Simulation summary

Formula, Symmetry, System, Theory, Result
monoclinic As₂Se₃, P2₁/c, Zn-on-As substitution (Zn_As), "the study of a defect (r²SCAN+rVV10, along one configuration coordinate)", "width of the defect's emission band at half its height, at 300 K 0.24 eV; defect's Huang-Rhys factor 10.2"
Ru₂V₂Ge, R-3m, -, r2SCAN, resistivity times mean free path along worst axis 14.5 ×10⁻¹⁶ Ω m²